{"compound": "orthorhombic Ti3Sn", "method": "DFT (PBE)", "unit cell volume (Z = 4) [Å³]": 287.4}